Simulation summary

When Sr2MnGaO5 in Fmmm is calculated with r²SCAN+U, the electrons per atom (filled shells, O 2p) is 5.2 and the band centre from the valence band top (filled shells, O 2p) is -1.92 eV.
When tetragonal CeCoLi2O4 in No. 121 is calculated with r²SCAN+U, the electrons per atom (filled shells, O 2p) is 5.0 and the band centre from the valence band top (filled shells, O 2p) is -2.56 eV.
When monoclinic C3Hf2S3Ti4 in No. 15 is calculated with r2SCAN, the electrons per atom (filled shells, Hf 5d) is 3.0, the electrons per atom (filled shells, Ti 3d) is 2.8, the band centre from the Fermi level (filled shells, Ti 3d) is -3.09 eV, the electrons per atom (filled shells, C 2p) is 3.4, the band centre from the Fermi level (filled shells, C 2p) is -3.75 eV and the electrons per atom (filled shells, S 3p) is 4.6.
When SrAg2In2 in I4/mmm is calculated with r2SCAN, the electrons per atom (filled shells, Ag 4d) is 9.8, the band centre from the Fermi level (filled shells, Ag 4d) is -5.04 eV, the electrons per atom (filled shells, In 5s) is 1.3, the band centre from the Fermi level (filled shells, In 5s) is -5.38 eV, the electrons per atom (filled shells, In 5p) is 2.4 and the band centre from the Fermi level (filled shells, In 5p) is -2.58 eV.
We ran r2SCAN on pašavaite (Pb2Pd3Te2) and found that its electrons per atom (filled shells, Te 5s) is 1.8, its band centre from the Fermi level (filled shells, Te 5s) is -11.66 eV, its electrons per atom (filled shells, Te 5p) is 4.2 and its band centre from the Fermi level (filled shells, Te 5p) is -3.22 eV.
When orthorhombic CuRh2W in No. 59 is calculated with r2SCAN, the electrons per atom (filled shells, W 5d) is 4.8, the band centre from the Fermi level (filled shells, W 5d) is -3.40 eV, the electrons per atom (filled shells, Rh 4d) is 8.3, the band centre from the Fermi level (filled shells, Rh 4d) is -3.25 eV, the electrons per atom (filled shells, Cu 3d) is 9.6 and the band centre from the Fermi level (filled shells, Cu 3d) is -3.33 eV.
When Mg3Fe4V6O24 in P-1 is calculated with r²SCAN+U, the electrons per atom (filled shells, Fe 3d) is 5.6, the band centre from the valence band top (filled shells, Fe 3d) is -5.61 eV, the electrons per atom (filled shells, V 3d) is 2.9, the band centre from the valence band top (filled shells, V 3d) is -3.21 eV, the electrons per atom (filled shells, O 2p) is 4.9 and the band centre from the valence band top (filled shells, O 2p) is -2.35 eV.
When (VO)2(SeO3)2·5H2O in C2/c is calculated with r²SCAN+U+rVV10, the electrons per atom (filled shells, V 3d) is 3.0, the band centre from the valence band top (filled shells, V 3d) is -3.19 eV, the electrons per atom (filled shells, H 1s) is 0.4, the band centre from the valence band top (filled shells, H 1s) is -8.11 eV, the electrons per atom (filled shells, Se 4p) is 2.1 and the band centre from the valence band top (filled shells, Se 4p) is -5.85 eV.
We ran r2SCAN on monoclinic InO24P6Sb3 in No. 7 and found that its electrons per atom (filled shells, In 5s) is 0.5, its band centre from the valence band top (filled shells, In 5s) is -6.26 eV, its electrons per atom (filled shells, In 5p) is 0.7, its band centre from the valence band top (filled shells, In 5p) is -4.45 eV, its electrons per atom (filled shells, Sb 5s) is 0.6 and its band centre from the valence band top (filled shells, Sb 5s) is -10.27 eV.
When monoclinic Au3PdSn4 in No. 13 is calculated with r2SCAN, the electrons per atom (filled shells, Sn 5p) is 2.5 and the band centre from the Fermi level (filled shells, Sn 5p) is -3.55 eV.
We ran r2SCAN on monoclinic Ag5Mg2 in No. 15 and found that its electrons per atom (filled shells, Ag 4d) is 9.9 and its band centre from the Fermi level (filled shells, Ag 4d) is -5.09 eV.
We ran r²SCAN+rVV10 on rhombohedral Ba7LaRh3 in No. 160 and found that its electrons per atom (filled shells, Ba 5p) is 6.0, its band centre from the Fermi level (filled shells, Ba 5p) is -14.00 eV, its electrons per atom (filled shells, La 5d) is 2.2, its band centre from the Fermi level (filled shells, La 5d) is -1.81 eV, its electrons per atom (filled shells, La 4f) is 0.2 and its band centre from the Fermi level (filled shells, La 4f) is -1.88 eV.
When monoclinic GaPd3Sb in No. 11 is calculated with r2SCAN, the electrons per atom (filled shells, Sb 5s) is 1.6, the band centre from the Fermi level (filled shells, Sb 5s) is -9.91 eV, the electrons per atom (filled shells, Sb 5p) is 3.2 and the band centre from the Fermi level (filled shells, Sb 5p) is -3.91 eV.
We ran r2SCAN on tetragonal Ca2IrSi2 in No. 127 and found that its electrons per atom (filled shells, Ir 5d) is 8.3, its band centre from the Fermi level (filled shells, Ir 5d) is -2.41 eV, its electrons per atom (filled shells, Si 3p) is 3.4 and its band centre from the Fermi level (filled shells, Si 3p) is -2.59 eV.
We ran r2SCAN on AgMoO3F in P21/m and found that its electrons per atom (filled shells, Ag 4d) is 9.8, its band centre from the valence band top (filled shells, Ag 4d) is -1.19 eV, its electrons per atom (filled shells, Mo 4d) is 3.4, its band centre from the valence band top (filled shells, Mo 4d) is -5.08 eV, its electrons per atom (filled shells, O 2p) is 4.7 and its band centre from the valence band top (filled shells, O 2p) is -3.57 eV.
When triclinic Mn2NbO12V3 in No. 1 is calculated with r²SCAN+U, the electrons per atom (filled shells, O 2p) is 4.8 and the band centre from the valence band top (filled shells, O 2p) is -3.70 eV.
We ran r2SCAN on tetragonal CoFeNi2 in No. 139 and found that its electrons per atom (filled shells, Fe 3d) is 6.7, its band centre from the Fermi level (filled shells, Fe 3d) is -3.22 eV, its electrons per atom (filled shells, Co 3d) is 7.8, its band centre from the Fermi level (filled shells, Co 3d) is -2.59 eV, its electrons per atom (filled shells, Ni 3d) is 8.8 and its band centre from the Fermi level (filled shells, Ni 3d) is -2.27 eV.
When Y3In3TiSe8 in R-3m is calculated with r²SCAN+rVV10, the electrons per atom (filled shells, Y 4d) is 1.8, the electrons per atom (filled shells, In 5s) is 1.8, the band centre from the Fermi level (filled shells, In 5s) is -3.71 eV, the electrons per atom (filled shells, In 5p) is 1.0, the electrons per atom (filled shells, Ti 3d) is 2.6 and the band centre from the Fermi level (filled shells, Ti 3d) is -3.17 eV.
We ran r2SCAN on rhombohedral Ag2Mg4Ni in No. 166 and found that its electrons per atom (filled shells, Ni 3d) is 9.1, its band centre from the Fermi level (filled shells, Ni 3d) is -1.34 eV, its electrons per atom (filled shells, Ag 4d) is 9.9 and its band centre from the Fermi level (filled shells, Ag 4d) is -5.48 eV.
We ran r2SCAN on MgAl2O4 in R3m and found that its electrons per atom (filled shells, Al 3p) is 0.7, its band centre from the valence band top (filled shells, Al 3p) is -3.74 eV, its electrons per atom (filled shells, O 2p) is 5.3 and its band centre from the valence band top (filled shells, O 2p) is -2.54 eV.
We ran r2SCAN on tetragonal In2YZr in No. 123 and found that its electrons per atom (filled shells, In 5p) is 2.2 and its band centre from the Fermi level (filled shells, In 5p) is -2.46 eV.
When hexagonal MoNbSi in No. 189 is calculated with r2SCAN, the electrons per atom (filled shells, Nb 4d) is 4.2, the band centre from the Fermi level (filled shells, Nb 4d) is -2.61 eV, the electrons per atom (filled shells, Mo 4d) is 5.4, the band centre from the Fermi level (filled shells, Mo 4d) is -2.34 eV, the electrons per atom (filled shells, Si 3p) is 2.8 and the band centre from the Fermi level (filled shells, Si 3p) is -3.70 eV.
When tetragonal AgAsCuS4 in No. 82 is calculated with r2SCAN, the electrons per atom (filled shells, As 4p) is 2.7, the electrons per atom (filled shells, S 3p) is 4.6 and the band centre from the Fermi level (filled shells, S 3p) is -3.02 eV.
When monoclinic Cs6InP3 in No. 11 is calculated with r²SCAN+rVV10, the electrons per atom (filled shells, Cs 5p) is 5.9, the band centre from the valence band top (filled shells, Cs 5p) is -9.70 eV, the electrons per atom (filled shells, In 5s) is 1.1, the band centre from the valence band top (filled shells, In 5s) is -5.41 eV, the electrons per atom (filled shells, In 5p) is 2.0 and the electrons per atom (filled shells, P 3p) is 4.5.
We ran r²SCAN+U on triclinic Fe4MgO16P4 in No. 1 and found that its electrons per atom (filled shells, Fe 3d) is 5.9, its band centre from the valence band top (filled shells, Fe 3d) is -5.06 eV, its electrons per atom (filled shells, P 3p) is 1.0, its band centre from the valence band top (filled shells, P 3p) is -6.58 eV, its electrons per atom (filled shells, O 2p) is 5.1 and its band centre from the valence band top (filled shells, O 2p) is -4.44 eV.
We ran r²SCAN+rVV10 on triclinic C6H9O9P3 in No. 2 and found that its electrons per atom (filled shells, C 2p) is 3.0, its band centre from the valence band top (filled shells, C 2p) is -3.89 eV, its electrons per atom (filled shells, H 1s) is 0.5, its band centre from the valence band top (filled shells, H 1s) is -6.47 eV, its electrons per atom (filled shells, P 3p) is 1.3 and its band centre from the valence band top (filled shells, P 3p) is -5.72 eV.
We ran r²SCAN+rVV10 on triclinic C10H10CdI2N10 in No. 2 and found that its electrons per atom (filled shells, Cd 4d) is 10, its band centre from the valence band top (filled shells, Cd 4d) is -7.31 eV, its electrons per atom (filled shells, C 2p) is 2.4, its band centre from the valence band top (filled shells, C 2p) is -5.71 eV, its electrons per atom (filled shells, N 2p) is 3.5 and its band centre from the valence band top (filled shells, N 2p) is -5.01 eV.
When rhombohedral Au2Ga2Mg2Sr in No. 166 is calculated with r2SCAN, the electrons per atom (filled shells, Au 5d) is 9.7, the band centre from the Fermi level (filled shells, Au 5d) is -5.25 eV, the electrons per atom (filled shells, Ga 4s) is 1.6, the band centre from the Fermi level (filled shells, Ga 4s) is -6.35 eV, the electrons per atom (filled shells, Ga 4p) is 3.0 and the band centre from the Fermi level (filled shells, Ga 4p) is -2.44 eV.
When tetragonal CuNi9Sb2 in No. 123 is calculated with r2SCAN, the electrons per atom (filled shells, Ni 3d) is 8.9, the band centre from the Fermi level (filled shells, Ni 3d) is -1.93 eV, the electrons per atom (filled shells, Cu 3d) is 9.7, the band centre from the Fermi level (filled shells, Cu 3d) is -2.80 eV, the electrons per atom (filled shells, Sb 5s) is 1.6 and the band centre from the Fermi level (filled shells, Sb 5s) is -10.93 eV.
When hexagonal CoPuSn in No. 189 is calculated with r2SCAN, the electrons per atom (filled shells, Sn 5s) is 1.2, the band centre from the Fermi level (filled shells, Sn 5s) is -7.59 eV, the electrons per atom (filled shells, Sn 5p) is 2.6 and the band centre from the Fermi level (filled shells, Sn 5p) is -2.71 eV.
When tetragonal Al2Cu4ScZr in No. 123 is calculated with r2SCAN, the electrons per atom (filled shells, Sc 3d) is 2.1, the band centre from the Fermi level (filled shells, Sc 3d) is -2.42 eV, the electrons per atom (filled shells, Zr 4d) is 3.4, the band centre from the Fermi level (filled shells, Zr 4d) is -2.68 eV, the electrons per atom (filled shells, Cu 3d) is 9.7 and the band centre from the Fermi level (filled shells, Cu 3d) is -3.63 eV.
When BiSn3Te4 in R-3m is calculated with r²SCAN+rVV10, the electrons per atom (filled shells, Bi 6s) is 2.0, the band centre from the Fermi level (filled shells, Bi 6s) is -11.56 eV, the electrons per atom (filled shells, Bi 6p) is 2.8, the band centre from the Fermi level (filled shells, Bi 6p) is -3.83 eV, the electrons per atom (filled shells, Sn 5s) is 1.9 and the band centre from the Fermi level (filled shells, Sn 5s) is -6.87 eV.